DFT results

According to PBEsol, FeCo2AlC in P4/mmm ((100) plane strained biaxially by +2%, remaining dimensions unchanged) has a mean density of states in a window of roughly ±0.2 eV centred on E_F of 0.653 states/eV per atom, a spin polarisation near the Fermi level of -30.58 %, a maximum spin magnetic moment on a single atom of 0.529 Bohr magnetons, a strain energy of 14.85 meV atom⁻¹ and an average in-plane stress (tensile positive) of 11.36 GPa.

According to r²SCAN, WCr3 in P4/mmm has a density of states at the Fermi energy of 0.20 per eV per atom.